crystal  space group  theory  CIE 1976 lightness  a* value  CIE b*  chroma in the CIE L*a*b* colour space
hexagonal Ca5In3  P-62m  r2SCAN meta-GGA  76  5  8  9